DFT results

When positive charge carriers (holes) in hexagonal Al<sub>4</sub>SiC<sub>4</sub> is calculated with r2SCAN + SOC, the Seebeck coefficient S at room temperature and doping concentration 1e+18 cm⁻³ is 689 uV/K, the Seebeck coefficient S at room temperature and doping concentration 1e+19 cm⁻³ is 491 uV/K, the Seebeck coefficient S at room temperature and doping concentration 1e+20 cm⁻³ is 292 uV/K and the Seebeck coefficient S at room temperature and doping concentration 1e+21 cm⁻³ is 93 uV/K.
When positive charge carriers (holes) in ScCuBaTeSe<sub>2</sub> (space group #63) is calculated with HSE06 + SOC, the Seebeck coefficient S at room temperature and doping concentration 1e+18 cm⁻³ is 398 uV/K, the Seebeck coefficient S at room temperature and doping concentration 1e+19 cm⁻³ is 210 uV/K, the Seebeck coefficient S at room temperature and doping concentration 1e+20 cm⁻³ is 77 uV/K and the Seebeck coefficient S at room temperature and doping concentration 1e+21 cm⁻³ is 24 uV/K.
We ran r2SCAN + SOC on positive charge carriers (holes) in AuAgS (space group #11) (remark: The undoped crystal's own electrons and holes change the coefficient by 10 μV/K or more up to 10¹⁸ per cm³ at 600 K and up to 10¹⁹ at 900 K, and the second set's often at heavier doping and lower temperature too. Those values, of which some even have their sign reversed, hang on the gap, and on giving electrons and holes the same relaxation time. r2SCAN usually makes a gap too narrow. HSE06 gives these bands a gap of 0.75 eV) and found that its Seebeck coefficient S at room temperature and doping concentration 1e+18 cm⁻³ is 410 uV/K, its Seebeck coefficient S at room temperature and doping concentration 1e+19 cm⁻³ is 227 uV/K, its Seebeck coefficient S at room temperature and doping concentration 1e+20 cm⁻³ is 97 uV/K and its Seebeck coefficient S at room temperature and doping concentration 1e+21 cm⁻³ is 31 uV/K.
When CB electrons in pentahydroborite (CaB<sub>2</sub>O(OH)<sub>6</sub>·2H<sub>2</sub>O) is calculated with r2SCAN + SOC, the Seebeck coefficient S at room temperature and doping concentration 1e+18 cm⁻³ is -418 uV/K, the Seebeck coefficient S at room temperature and doping concentration 1e+19 cm⁻³ is -226 uV/K and the Seebeck coefficient S at room temperature and doping concentration 1e+20 cm⁻³ is -76 uV/K.
We ran HSE06 + SOC on CB electrons in MgSrBaSb<sub>2</sub> (space group #36) and found that its Seebeck coefficient S at room temperature and doping concentration 1e+18 cm⁻³ is -371 uV/K, its Seebeck coefficient S at room temperature and doping concentration 1e+19 cm⁻³ is -184 uV/K and its Seebeck coefficient S at room temperature and doping concentration 1e+20 cm⁻³ is -55 uV/K.
When positive charge carriers (holes) in SiC (space group #186) is calculated with r2SCAN + SOC, the Seebeck coefficient S at room temperature and doping concentration 1e+18 cm⁻³ is 605 uV/K, the Seebeck coefficient S at room temperature and doping concentration 1e+19 cm⁻³ is 407 uV/K, the Seebeck coefficient S at room temperature and doping concentration 1e+20 cm⁻³ is 216 uV/K and the Seebeck coefficient S at room temperature and doping concentration 1e+21 cm⁻³ is 64 uV/K.
We ran HSE06 + SOC on CB electrons in Ge<sub>3</sub>As<sub>2</sub>P (space group #12) and found that its Seebeck coefficient S at room temperature and doping concentration 1e+18 cm⁻³ is -484 uV/K, its Seebeck coefficient S at room temperature and doping concentration 1e+19 cm⁻³ is -293 uV/K, its Seebeck coefficient S at room temperature and doping concentration 1e+20 cm⁻³ is -146 uV/K and its Seebeck coefficient S at room temperature and doping concentration 1e+21 cm⁻³ is -51 uV/K.
We ran r2SCAN + SOC on CB electrons in AlCuLa<sub>2</sub>S<sub>5</sub> (space group #36) and found that its Seebeck coefficient S at room temperature and doping concentration 1e+18 cm⁻³ is -485 uV/K, its Seebeck coefficient S at room temperature and doping concentration 1e+19 cm⁻³ is -290 uV/K, its Seebeck coefficient S at room temperature and doping concentration 1e+20 cm⁻³ is -117 uV/K and its Seebeck coefficient S at room temperature and doping concentration 1e+21 cm⁻³ is -25 uV/K.
When positive charge carriers (holes) in SrGeF<sub>6</sub> (space group #148) is calculated with r2SCAN + SOC (remark: The holes are so heavy that they may hop rather than move in bands, which the calculation assumes), the Seebeck coefficient S at room temperature and doping concentration 1e+18 cm⁻³ is 839 uV/K, the Seebeck coefficient S at room temperature and doping concentration 1e+19 cm⁻³ is 640 uV/K, the Seebeck coefficient S at room temperature and doping concentration 1e+20 cm⁻³ is 442 uV/K and the Seebeck coefficient S at room temperature and doping concentration 1e+21 cm⁻³ is 245 uV/K.
We ran r2SCAN + SOC on holes in Mg3TiO2(BO3)2 (space group Pmc21) (remark: The holes are so heavy that they may hop rather than move in bands, which the calculation assumes) and found that its Seebeck coefficient S at room temperature and doping concentration 1e+18 cm⁻³ is 802 uV/K, its Seebeck coefficient S at room temperature and doping concentration 1e+19 cm⁻³ is 603 uV/K, its Seebeck coefficient S at room temperature and doping concentration 1e+20 cm⁻³ is 406 uV/K and its Seebeck coefficient S at room temperature and doping concentration 1e+21 cm⁻³ is 210 uV/K.
We ran HSE06 + SOC on CB electrons in InGeO<sub>3</sub> (space group #162) and found that its Seebeck coefficient S at room temperature and doping concentration 1e+18 cm⁻³ is -323 uV/K, its Seebeck coefficient S at room temperature and doping concentration 1e+19 cm⁻³ is -144 uV/K and its Seebeck coefficient S at room temperature and doping concentration 1e+20 cm⁻³ is -38 uV/K.
We ran HSE06 + SOC on CB electrons in KHSeO<sub>3</sub> (space group #2) and found that its Seebeck coefficient S at room temperature and doping concentration 1e+18 cm⁻³ is -608 uV/K, its Seebeck coefficient S at room temperature and doping concentration 1e+19 cm⁻³ is -411 uV/K, its Seebeck coefficient S at room temperature and doping concentration 1e+20 cm⁻³ is -219 uV/K and its Seebeck coefficient S at room temperature and doping concentration 1e+21 cm⁻³ is -71 uV/K.
We ran HSE06 + SOC on CB electrons in ScLaGe<sub>2</sub>O<sub>7</sub> (space group #5) and found that its Seebeck coefficient S at room temperature and doping concentration 1e+18 cm⁻³ is -397 uV/K, its Seebeck coefficient S at room temperature and doping concentration 1e+19 cm⁻³ is -207 uV/K and its Seebeck coefficient S at room temperature and doping concentration 1e+20 cm⁻³ is -67 uV/K.
We ran r2SCAN + SOC on CB electrons in BiSr<sub>2</sub>SbO<sub>6</sub> (space group #12) and found that its Seebeck coefficient S at room temperature and doping concentration 1e+18 cm⁻³ is -435 uV/K, its Seebeck coefficient S at room temperature and doping concentration 1e+19 cm⁻³ is -248 uV/K, its Seebeck coefficient S at room temperature and doping concentration 1e+20 cm⁻³ is -106 uV/K and its Seebeck coefficient S at room temperature and doping concentration 1e+21 cm⁻³ is -49 uV/K.
We ran HSE06 + SOC on positive charge carriers (holes) in ε-InSe and found that its Seebeck coefficient S at room temperature and doping concentration 1e+18 cm⁻³ is 419 uV/K, its Seebeck coefficient S at room temperature and doping concentration 1e+19 cm⁻³ is 228 uV/K and its Seebeck coefficient S at room temperature and doping concentration 1e+20 cm⁻³ is 78 uV/K.
When CB electrons in Bi<sub>2</sub>OF<sub>4</sub> (space group #15) is calculated with r2SCAN + SOC, the Seebeck coefficient S at room temperature and doping concentration 1e+18 cm⁻³ is -626 uV/K, the Seebeck coefficient S at room temperature and doping concentration 1e+19 cm⁻³ is -428 uV/K, the Seebeck coefficient S at room temperature and doping concentration 1e+20 cm⁻³ is -236 uV/K and the Seebeck coefficient S at room temperature and doping concentration 1e+21 cm⁻³ is -72 uV/K.